DFT results

formula	symmetry	case	method	remark	result
orthorhombic intermetallic Mn4FeCo3	Immm, #71	-	DFT-r2SCAN	-	largest atomic moment 3.27 μB; magnetisation 0.00 T; size of the spin polarisation at Fermi level 0.00 %; lead of parallel spins over the best other order -126 meV per magnetic atom
amorphous SiO2	-	As substituting for O, mean value for the sites sampled	DFT-HSE06	this method failed its lab check; a learned potential made the glass; HSE06 spreads holes too much in silica	transition level above valence band (+1/0) 2.72 eV; transition level below conduction band (+1/0) 4.78 eV; transition level above valence band (0/-1) 5.08 eV; transition level below conduction band (0/-1) 2.42 eV
C10H15CaNO9P2	P-1	(010) surface, ending in H over O, 3 H, H2O2, H, C2H and CaC4HO4	r2SCAN+rVV10	-	outer atoms move out from slab middle (H) 0.07 Å
tetragonal Sn8Co4Rh4SrBa3	I4mm, #107	-	DFT-r2SCAN	-	density 7.898 g/cm³; mean distance to the nearest neighbour 2.788 Å; lattice constant a 6.464 Å; lattice constant c 21.10 Å; mean distance from Ba to its 18 nearest neighbours 3.548 Å; mean distance from Sr to its 18 nearest neighbours 3.522 Å
LaZrP2	R-3m	-	r2SCAN+rVV10	-	density of states within about 0.2 eV of the Fermi level 0.389 states/eV per atom; mean Fermi velocity 6.144 10⁵ m/s
tetragonal Li2MgPuO4 (lithium magnesium plutonium oxide)	I-4m2, #119	-	r2SCAN+U	-	field gradient Vzz (Mg) -1.18 ×10²¹ V/m²; field gradient's asymmetry (Mg) 0.08; quadrupole coupling size (Mg) 5.69 MHz; highest NQR line (Mg) 1.70 MHz
titanium (0001)/trigonal lanthanum oxide (0001) junction	-	-	r2SCAN+rVV10	-	shortest distance across 2.01 Å; interface dipole 2.63 eV
HfOS	P213	Dy on Hf's site	r2SCAN with HSE06 band edges	further charges may be stable; 4f levels left out	transition level above valence band (0/-1) 0.29 eV; transition level below conduction band (0/-1) 3.72 eV
monoclinic C11H11ClNO5Re	Pc, #7	-	r2SCAN+rVV10	-	mean Bader basin volume (N) 12.0 Å³; mean Bader basin volume (H) 6.2 Å³; mean Bader basin volume (Re) 14.0 Å³; mean Bader basin volume (C) 9.8 Å³; mean Bader basin volume (O) 16.6 Å³; mean Bader basin volume (Cl) 32.4 Å³
K2Ga2As2O7	P-3m1	-	r2SCAN + spin-orbit coupling	-	valence spin splitting 0.00 meV; valence spin splitting coefficient α 0.00 eV Å; conduction spin splitting 0.00 meV; conduction spin splitting coefficient α 0.00 eV Å
monoclinic K2Mn3I8 (potassium manganese iodide)	C2/m, #12	-	r2SCAN+U+rVV10	-	energy of formation -1.07 eV per atom
orthorhombic intermetallic NdFe6Ga6	Immm, #71	-	DFT-r2SCAN	-	shear modulus 68 GPa; Young's modulus 168 GPa
Bi3SbO7	P-1	electrons	HSE06 + spin-orbit coupling	-	Seebeck coefficient at 600 K (doping 1e+18 per cm³) -640 μV/K; Seebeck coefficient at 600 K (doping 1e+19 per cm³) -442 μV/K; Seebeck coefficient at 600 K (doping 1e+20 per cm³) -249 μV/K; Seebeck coefficient at 600 K (doping 1e+21 per cm³) -85 μV/K
orthorhombic intermetallic Pd4Ag2ZnHg	Pmma, #51	2:2 superlattice	HSE12s	-	calculated band gap 0.00 eV
trigonal Mo2WTe2Se4	P3m1, #156	-	r2SCAN+rVV10	-	mean Bader charge (W) 0.68 e; mean Bader charge (Mo) 1.09 e; mean Bader charge (Te) -0.33 e; mean Bader charge (Se) -0.55 e
Cd2Sn2SbAs3	C2	electrons	r2SCAN + spin-orbit coupling	The undoped crystal's own electrons and holes change the coefficient by 10 μV/K or more up to 10¹⁸ per cm³ at 300 K, up to 10¹⁸ at 600 K and up to 10¹⁹ at 900 K, and the second set's often at heavier doping and lower temperature too. Those values hang on the gap, and on giving electrons and holes the same relaxation time. r2SCAN usually makes a gap too narrow. HSE06 gives these bands a gap of 0.11 eV	Seebeck coefficient at 900 K (doping 1e+18 per cm³) -63 μV/K; Seebeck coefficient at 900 K (doping 1e+19 per cm³) -100 μV/K